First-principles data

| Formula | Space group | System | Functional | Remark | Result |
|---|---|---|---|---|---|
| In₂CuPS₂ | I4̄m2 | N dopant on a S site (N_{S}), in the growth limit that most favours this defect | r²SCAN with HSE06 band edges | further charges may be stable | formation energy with Fermi level at valence band top (charge 0) 2.91 eV; formation energy with Fermi level at valence band top (charge -1) 3.39 eV |
| MgAs₂ | I4₁22 | P dopant on an As site (P_{As}), in the growth limit that most favours this defect | r²SCAN with HSE06 band edges | - | formation energy with Fermi level at valence band top (charge 0) 0.12 eV |
| ZnBeSi2N4 | I-4 | Pm on Zn's site, in the growth that favours it most | r²SCAN with HSE06 band edges | further charges may be stable | formation energy with Fermi level at valence band top (charge +1) 1.26 eV; formation energy with Fermi level at valence band top (charge 0) 5.97 eV |
| ZnCdMg₂Se₄ | I4̄2m | F dopant on a Se site (F_{Se}), in the growth limit that most favours this defect | r²SCAN+rVV10 with HSE06 band edges | - | formation energy with Fermi level at valence band top (charge +1) -0.17 eV; formation energy with Fermi level at valence band top (charge 0) 2.29 eV; formation energy with Fermi level at valence band top (charge -1) 4.13 eV |
| ordered MgTe₀.₅Se₀.₅ | Cm | Te-on-Se antisite defect (Te_{Se}), 2a site, fractional coordinates 0.93, 0, 0.29, growth limit where the defect forms most readily | r²SCAN+rVV10 with HSE06 band edges | - | formation energy with Fermi level at valence band top (charge +1) -0.10 eV; formation energy with Fermi level at valence band top (charge 0) -0.09 eV; formation energy with Fermi level at valence band top (charge -1) 3.44 eV; formation energy with Fermi level at valence band top (charge -2) 6.86 eV |
| TiHfBa₂O₆ | P4mm | Al dopant on a Ti site (Al_{Ti}), in the growth limit that most favours this defect | r²SCAN with HSE06 band edges | - | formation energy with Fermi level at valence band top (charge +1) 0.87 eV; formation energy with Fermi level at valence band top (charge -1) 2.25 eV |
| laurionite-type PbOHI | - | F dopant on an O site (F_{O}), host decomposition products as atomic reservoirs | r²SCAN with HSE06 band edges | - | formation energy with Fermi level at valence band top (charge +3) 0.29 eV; formation energy with Fermi level at valence band top (charge +1) -0.18 eV; formation energy with Fermi level at valence band top (charge -1) 4.50 eV |
| tetragonal TiBaO₃ | - | K dopant on a Ba site (K_{Ba}), in the growth limit that most favours this defect | r²SCAN with HSE06 band edges | further charges may be stable; By its imaginary polar vibration the perfect crystal would distort at 0 K, and these numbers are for the undistorted form | formation energy with Fermi level at valence band top (charge -1) 1.73 eV |
| Dy3CuGeSe7 | P63 | Ge vacancy, in the growth that favours it most | r²SCAN with HSE06 band edges | further charges may be stable | formation energy with Fermi level at valence band top (charge +2) 1.72 eV; formation energy with Fermi level at valence band top (charge +1) 2.37 eV; formation energy with Fermi level at valence band top (charge 0) 3.26 eV; formation energy with Fermi level at valence band top (charge -2) 5.05 eV; formation energy with Fermi level at valence band top (charge -3) 6.48 eV; formation energy with Fermi level at valence band top (charge -4) 7.80 eV |
| ordered In₀.₁₂₅Ga₀.₈₇₅As | F4̄3m | In-on-Ga antisite defect (In_{Ga}), 4b site (0.5, 0.5, 0.5), under growth conditions most favorable to the defect | r²SCAN with HSE06 band edges | - | formation energy with Fermi level at valence band top (charge 0) 0.04 eV |
| Ga₃Sr₃SbSi₂O₁₄ | P321 | Ge dopant on a Sb site (Ge_{Sb}), in the growth limit that most favours this defect | r²SCAN with HSE06 band edges | further charges may be stable | formation energy with Fermi level at valence band top (charge -1) 2.88 eV |
| BeSiP₂ | I4̄2d | interstitial Si (Siᵢ), in the growth limit that most favours this defect | r²SCAN with HSE06 band edges | further charges may be stable | formation energy with Fermi level at valence band top (charge +2) 2.45 eV; formation energy with Fermi level at valence band top (charge +1) 3.95 eV; formation energy with Fermi level at valence band top (charge 0) 4.98 eV; formation energy with Fermi level at valence band top (charge -1) 6.82 eV; formation energy with Fermi level at valence band top (charge -2) 8.49 eV |
| Pr₂O₂Te | I4/mmm | interstitial Te (Teᵢ), in the growth limit that most favours this defect | r²SCAN with HSE06 band edges | further charges may be stable | formation energy with Fermi level at valence band top (charge 0) 1.98 eV |
| RuPSe | P2₁/c | Br dopant on a Se site (Br_{Se}), in the growth limit that most favours this defect | r²SCAN with HSE06 band edges | - | formation energy with Fermi level at valence band top (charge +1) 1.40 eV; formation energy with Fermi level at valence band top (charge 0) 1.89 eV; formation energy with Fermi level at valence band top (charge -1) 2.59 eV |
| SrY2O4 | Cmcm | Mg on Y's site, in the growth that favours it most | r²SCAN with HSE06 band edges | - | formation energy with Fermi level at valence band top (charge +1) 1.39 eV; formation energy with Fermi level at valence band top (charge 0) 1.59 eV; formation energy with Fermi level at valence band top (charge -1) 2.94 eV |
| LiBa2ReN4 | P21/m | Mg on Li's site, in the growth that favours it most | r²SCAN with HSE06 band edges | - | formation energy with Fermi level at valence band top (charge +1) -2.46 eV; formation energy with Fermi level at valence band top (charge 0) 0.31 eV |
| Ba₂Li₂SbAs | P6̄m2 | Li vacancy (V_{Li}), 1a site, fractional coordinates 0, 0, 0, growth limit where the defect forms most readily | r²SCAN+rVV10 with HSE06 band edges | further charges may be stable | formation energy with Fermi level at valence band top (charge 0) 0.59 eV; formation energy with Fermi level at valence band top (charge -1) 0.63 eV |
| rock-salt CaO | Fm3̄m | Ce dopant on a Ca site (Ce_{Ca}), in the growth limit that most favours this defect | r²SCAN with HSE06 band edges | further charges may be stable | formation energy with Fermi level at valence band top (charge +2) -6.59 eV; formation energy with Fermi level at valence band top (charge +1) -3.81 eV |
| PdCuSbS₃ | P2₁2₁2₁ | Cu-on-Pd antisite defect (Cu_{Pd}), in the growth limit that most favours this defect | r²SCAN with HSE06 band edges | - | formation energy with Fermi level at valence band top (charge 0) 0.35 eV; formation energy with Fermi level at valence band top (charge -1) 1.41 eV |
| kesterite-type SnZnCu₂S₄ | - | Zn vacancy (V_{Zn}), in the growth limit that most favours this defect | r²SCAN with HSE06 band edges | further charges may be stable | formation energy with Fermi level at valence band top (charge 0) 2.15 eV; formation energy with Fermi level at valence band top (charge -1) 2.27 eV; formation energy with Fermi level at valence band top (charge -2) 2.63 eV |
| Ca₅SrO₆ | C2/m | Sr-on-Ca antisite defect (Sr_{Ca}), 4g (0, 0.33, 0), in the defect's most favourable growth limit | r²SCAN with HSE06 band edges | - | formation energy with Fermi level at valence band top (charge 0) 0.19 eV |
| Bi2MgO6 | P42/mnm | N on O's site, site 4f at 0.3 0.3 0, in equilibrium with the phases into which the crystal would decompose | r²SCAN with HSE06 band edges | - | formation energy with Fermi level at valence band top (charge +1) 4.32 eV; formation energy with Fermi level at valence band top (charge 0) 5.35 eV |
| Y₂TeSe₂ | Immm | Br dopant on a Se site (Br_{Se}), in the growth limit that most favours this defect | r²SCAN+rVV10 with HSE06 band edges | - | formation energy with Fermi level at valence band top (charge +1) -1.32 eV; formation energy with Fermi level at valence band top (charge 0) 0.79 eV |
| MgZn2Te3 | Cc | Li on Mg's site, in the growth that favours it most | r²SCAN+rVV10 with HSE06 band edges | - | formation energy with Fermi level at valence band top (charge 0) 1.10 eV; formation energy with Fermi level at valence band top (charge -1) 1.18 eV |
| wurtzite CdSe | - | Ta dopant on a Cd site (Ta_{Cd}), in the growth limit that most favours this defect | r²SCAN+rVV10 with HSE06 band edges | further charges may be stable | formation energy with Fermi level at valence band top (charge +3) -0.88 eV; formation energy with Fermi level at valence band top (charge +2) -0.24 eV; formation energy with Fermi level at valence band top (charge +1) 0.80 eV |
| Cu2In2SeS3 | C2 | F on S's site, site 4c at 0.25 0.74 0.72, in the growth that favours it most | r²SCAN with HSE06 band edges | further charges may be stable | formation energy with Fermi level at valence band top (charge +1) 0.39 eV; formation energy with Fermi level at valence band top (charge -1) 2.35 eV |
| SnCd₂GeP₄ | I4̄ | Cd vacancy (V_{Cd}), 2c site (0, 0.5, 0.25), most favorable growth conditions for this defect | r²SCAN with HSE06 band edges | further charges may be stable | formation energy with Fermi level at valence band top (charge +2) 1.60 eV; formation energy with Fermi level at valence band top (charge +1) 2.00 eV; formation energy with Fermi level at valence band top (charge 0) 2.54 eV; formation energy with Fermi level at valence band top (charge -1) 3.08 eV; formation energy with Fermi level at valence band top (charge -2) 3.36 eV |
| BeGeN₂ | I4̄2d | Mn dopant on a Ge site (Mn_{Ge}), host decomposition products as atomic reservoirs | r²SCAN with HSE06 band edges | - | formation energy with Fermi level at valence band top (charge 0) 1.71 eV; formation energy with Fermi level at valence band top (charge -1) 4.18 eV; formation energy with Fermi level at valence band top (charge -2) 7.44 eV |
| Bi₂Ba₂O₇ | Imma | interstitial O (Oᵢ), host decomposition products as atomic reservoirs | r²SCAN with HSE06 band edges | - | formation energy with Fermi level at valence band top (charge +2) -0.44 eV; formation energy with Fermi level at valence band top (charge +1) -0.26 eV; formation energy with Fermi level at valence band top (charge 0) 0.67 eV |
| Y₂BaSi₂O₇F₂ | P1̄ | Cl dopant on an O site (Cl_{O}), 2i, frac. coords. 0.29 0.55 0.64, growth conditions minimizing the defect's E_form | r²SCAN with HSE06 band edges | further charges may be stable | formation energy with Fermi level at valence band top (charge +1) -1.27 eV; formation energy with Fermi level at valence band top (charge 0) 4.34 eV; formation energy with Fermi level at valence band top (charge -1) 8.57 eV |
| ordered Sr₀.₈Ca₀.₂O | I4/m | Ca vacancy (V_{Ca}), in the growth limit that most favours this defect | r²SCAN with HSE06 band edges | - | formation energy with Fermi level at valence band top (charge +2) 3.01 eV; formation energy with Fermi level at valence band top (charge -1) 3.78 eV; formation energy with Fermi level at valence band top (charge -2) 4.94 eV |
| rhombohedral BaBiO3 | R-3 | O vacancy, in the growth that favours it most | r²SCAN with HSE06 band edges | further charges may be stable | formation energy with Fermi level at valence band top (charge +2) -0.62 eV; formation energy with Fermi level at valence band top (charge 0) 0.84 eV; formation energy with Fermi level at valence band top (charge -2) 2.63 eV |